{"formula": "Li5SnAs3", "sg": "C2/c", "xc": "r²SCAN", "position of the reflectivity dip [nm]": 440, "reflectivity at the dip wavelength [%]": 26}
{"formula": "ordered InSe0.75S0.25", "sg": "P63mc", "case": "for T = 300 K", "xc": "r2SCAN+rVV10", "lattice contribution to the thermal conductivity [W/m-K]": 7.6, "lattice thermal conductivity without isotope scattering [W/m-K]": 7.8, "polycrystalline lattice thermal conductivity (100 nm grain size) [W/m-K]": 4.2, "phononic thermal diffusivity [mm²/s]": 5.6, "heat capacity at constant volume (Cv) [MJ/(m³ K)]": 1.37, "heat-capacity-weighted anharmonic phonon linewidth as a percentage of frequency": 0.81}
{"formula": "VFeRu3", "sg": "P-1", "xc": "r²SCAN", "average QTAIM atomic volume of V [Å^3]": 9.4, "average QTAIM atomic volume of Fe [Å^3]": 11.0, "average QTAIM atomic volume of Ru [Å^3]": 15.1}
{"formula": "ordered NaMg0.5Hg0.5F3", "sg": "R3", "xc": "G0W0+BSE", "lowest direct exciton binding energy [eV]": 1.797, "lowest dipole-allowed exciton energy [eV]": 4.971, "refractive index at λ = 589 nm from the Bethe–Salpeter equation": 1.523}